potassium thallium gadolinium iodide (K2TlGdI6) in C2, #5 by r2SCAN+rVV10 => bulk modulus 9 GPa
Sc2V2SiGe in I4mm, #107 by PET-OMat-S (machine-learned potential) => bulk modulus 111 GPa
ZrTaC in P21/m by SevenNet-0 (machine-learned potential) (remark: doubtful: the cell is unstable against strain in DFT) => bulk modulus 207 GPa
Y3Pt2AgIn3 in P-62m by DFT (r2SCAN) => bulk modulus 98 GPa
lithium aluminum selenide (LiAlSe2) in Pna2_1, #33 by DFT (r2SCAN) => bulk modulus 40 GPa
intermetallic CoPt3 in I4/mmm, #139 by EAM (force field) => bulk modulus 286 GPa
titanium gallium carbide (Ti3GaC) in Pm-3m, #221 by DFT (r2SCAN) => bulk modulus 164 GPa
calcium titanium oxide (Ca3Ti2O7) in Imm2, #44 by DFT (r2SCAN) => bulk modulus 134 GPa